| Compound | Symmetry | Functional | Result |
|---|---|---|---|
| Ba4AgIn | C2/c | r²SCAN | free-carrier plasma frequency 1.33 eV; rms electron group velocity at E$_{F}$ 1.92 ×10⁵ m/s; interconnect figure of merit ρλ 58.3 ×10⁻¹⁶ Ω m²; minimum plasma frequency 1.21 eV; maximum plasma energy ħω_p 1.53 eV; resistivity–mean free path product along the best axis 47.4 ×10⁻¹⁶ Ω m² |
| ZrPtAuZn | F$\bar{4}$3m | r²SCAN | free-carrier plasma frequency 5.97 eV; rms electron group velocity at E$_{F}$ 6.82 ×10⁵ m/s; interconnect figure of merit ρλ 9.73 ×10⁻¹⁶ Ω m² |
| ScCo$_{2}$Ge$_{2}$ | I4/mmm | r²SCAN | free-carrier plasma frequency 3.17 eV; rms electron group velocity at E$_{F}$ 3.69 ×10⁵ m/s; interconnect figure of merit ρλ 19.5 ×10⁻¹⁶ Ω m²; minimum plasma frequency 3.14 eV; maximum plasma energy ħω_p 3.22 eV; resistivity–mean free path product along the best axis 19.0 ×10⁻¹⁶ Ω m² |
| Pd$_{4}$Au$_{4}$Sn | I4/mmm | r²SCAN | free-carrier plasma frequency 5.68 eV; rms electron group velocity at E$_{F}$ 7.53 ×10⁵ m/s; interconnect figure of merit ρλ 12.4 ×10⁻¹⁶ Ω m²; minimum plasma frequency 4.72 eV; maximum plasma energy ħω_p 6.10 eV; resistivity–mean free path product along the best axis 11.3 ×10⁻¹⁶ Ω m² |
| Sc$_{3}$Ta$_{3}$Ru$_{10}$B$_{4}$ | Amm2 | r²SCAN | free-carrier plasma frequency 3.25 eV; rms electron group velocity at E$_{F}$ 2.95 ×10⁵ m/s; interconnect figure of merit ρλ 15.1 ×10⁻¹⁶ Ω m²; minimum plasma frequency 2.52 eV; maximum plasma energy ħω_p 4.32 eV; resistivity–mean free path product along the best axis 8.76 ×10⁻¹⁶ Ω m² |
| Nb$_{3}$S$_{4}$ | C2/m | r²SCAN | free-carrier plasma frequency 0.96 eV; rms electron group velocity at E$_{F}$ 2.25 ×10⁵ m/s; interconnect figure of merit ρλ 137 ×10⁻¹⁶ Ω m²; minimum plasma frequency 0.43 eV; maximum plasma energy ħω_p 1.30 eV; resistivity–mean free path product along the best axis 78.3 ×10⁻¹⁶ Ω m² |
| InRh$_{5}$S$_{8}$ | F$\bar{4}$3m | r²SCAN | free-carrier plasma frequency 0.40 eV; rms electron group velocity at E$_{F}$ 1.21 ×10⁵ m/s; interconnect figure of merit ρλ 443 ×10⁻¹⁶ Ω m²; transport spin polarization -100 % |
| CaCoRhSi2 | I-4m2 | r²SCAN | free-carrier plasma frequency 4.32 eV; rms electron group velocity at E$_{F}$ 6.11 ×10⁵ m/s; interconnect figure of merit ρλ 16.4 ×10⁻¹⁶ Ω m²; minimum plasma frequency 3.87 eV; maximum plasma energy ħω_p 5.12 eV; resistivity–mean free path product along the best axis 12.9 ×10⁻¹⁶ Ω m² |
| YRuIrGa2 | I-4m2 | r²SCAN | free-carrier plasma frequency 2.35 eV; rms electron group velocity at E$_{F}$ 3.97 ×10⁵ m/s; interconnect figure of merit ρλ 37.2 ×10⁻¹⁶ Ω m²; minimum plasma frequency 1.86 eV; maximum plasma energy ħω_p 2.56 eV; resistivity–mean free path product along the best axis 31.0 ×10⁻¹⁶ Ω m² |
| Bi$_{3}$Te$_{4}$ | C2/m | r²SCAN+rVV10 | free-carrier plasma frequency 2.74 eV; rms electron group velocity at E$_{F}$ 5.39 ×10⁵ m/s; interconnect figure of merit ρλ 37.3 ×10⁻¹⁶ Ω m²; minimum plasma frequency 1.32 eV; maximum plasma energy ħω_p 3.51 eV; resistivity–mean free path product along the best axis 24.3 ×10⁻¹⁶ Ω m² |
| SrCu$_{5}$Zn$_{7}$ | Imm2 | r²SCAN | free-carrier plasma frequency 5.22 eV; rms electron group velocity at E$_{F}$ 6.48 ×10⁵ m/s; interconnect figure of merit ρλ 12.9 ×10⁻¹⁶ Ω m²; minimum plasma frequency 5.15 eV; maximum plasma energy ħω_p 5.37 eV; resistivity–mean free path product along the best axis 12.4 ×10⁻¹⁶ Ω m² |
| Ba6PdPtAu2 | R3 | r²SCAN | free-carrier plasma frequency 1.63 eV; rms electron group velocity at E$_{F}$ 3.07 ×10⁵ m/s; interconnect figure of merit ρλ 60.9 ×10⁻¹⁶ Ω m²; minimum plasma frequency 1.54 eV; maximum plasma energy ħω_p 1.80 eV; resistivity–mean free path product along the best axis 52.8 ×10⁻¹⁶ Ω m² |